Zr6CuGa2 (P-62m) by GGA-PBEsol => volume of the unit cell 175.7 Å³, number of atoms in the cell 9, volume per atom 19.52 Å³
Mg4Zn4Te5Se3 (#6) by PET-OMat-S+D3(BJ) (machine-learned potential) => unit cell volume 450.3 Å³, number of formula units Z 1
LaLuCu2O2Se2 (#99) by r²SCAN => unit cell volume (Z = 1) 135.7 Å³
PtHgPb (#74) by GGA-PBE => volume of the unit cell 279.7 Å³, number of atoms in the cell 12, volume per atom 23.31 Å³
Na2(NH3)H2 (Cm) by r2SCAN+rVV10 => volume of the conventional unit cell 189.4 Å³, number of formula units Z 2
HfTaSi (#129) by r2SCAN-L => cell volume (Z = 2) 106.5 Å³
HgBi2F8 (#12) by r²SCAN => cell volume V (22 atoms) 341.3 Å³
SnMo2CGe2 (#119) by MS-B86bl => cell volume 232.9 Å³, number of atoms in the cell 12
CsHgGaF6 (#149) by OFR2 => unit-cell volume (Z = 1) 173.8 Å³
Ta2CoCuSn2 (P3m1) by GGA-PBE => volume of the unit cell (Z = 1) 103.6 Å³
Ti2TaMo6 (#12) by PET-MAD-S 1.6 (machine-learned potential) => unit cell volume 288.8 Å³, number of formula units Z 2, volume per atom 16.04 Å³
Li2NiIr2Zn (Cm) by r²SCAN => cell volume 154.7 Å³, number of atoms in the cell 12
TaW5Cr (Fmm2) by HSE => volume of the unit cell (28 atoms) 434.0 Å³, volume per atom 15.50 Å³
Pt3Ga2GeSi3 (#54) by r²SCAN => unit-cell volume 586.4 Å³, number of formula units Z 4, volume per atom 16.29 Å³
BaSrZn2Sn2 (#164) by r²SCAN => conventional cell volume 179.3 Å³, number of formula units Z 1
YScSi2O7 (#5) by r²SCAN => unit cell volume 267.4 Å³, number of formula units Z 2
Ti2Pt2PbSi (#115) by PET-OMAD-S (machine-learned potential) => cell volume 110.7 Å³, number of atoms in the cell 6, volume per atom 18.46 Å³
CaWF6 (Fm-3m) by DFT-LDA => cell volume V (32 atoms) 565.6 Å³
NbO2 (C2/m) by GGA-PBEsol => unit cell volume 319.2 Å³, number of formula units Z 8
Ca2LaTaO6 (#7) by r²SCAN => conventional cell volume 272.8 Å³, number of formula units Z 2
vacancy-ordered double perovskite Cs2PdBr6 (#225) by r2SCAN+rVV10 => cell volume 1183 Å³, number of formula units Z 4
LaPtAl (#62) by r²SCAN => unit cell volume 260.6 Å³, number of formula units Z 4
Al4AsP3 (#156) by PET-OMAD-S (machine-learned potential) => unit cell volume (8 atoms) 168.4 Å³
Cs2RbAuF6 (Fm-3m) by r²SCAN => unit cell volume (Z = 4) 848.3 Å³
LiCaCoH6 (#216) by r²SCAN => unit-cell volume (36 atoms) 307.0 Å³
TaRh2B4 (#71) by SOGGA11 => cell volume (Z = 2) 135.7 Å³
ErTlS2 (R-3m) by GGA-PBEsol => unit-cell volume (hexagonal axes) 294.2 Å³, number of formula units Z 3, volume per atom 24.52 Å³
ZnAg4 (#71) by MACE-MPA-0 (machine-learned potential) => cell volume 173.8 Å³, number of atoms in the cell 10
CoTiO3 (#62) by r²SCAN => conventional cell volume 197.8 Å³, number of formula units Z 4
Ga2TaSbO8 (#65) by MACE-MPA-0 (machine-learned potential) => cell volume V 270.1 Å³, number of formula units Z 2
RbMgAsBr6 (#149) by BEEF-vdW => cell volume V (9 atoms) 328.4 Å³, volume per atom 36.49 Å³
CaCuGeSe3 (#174) by PET-OMat-S (machine-learned potential) => cell volume 144.0 Å³, number of atoms in the cell 6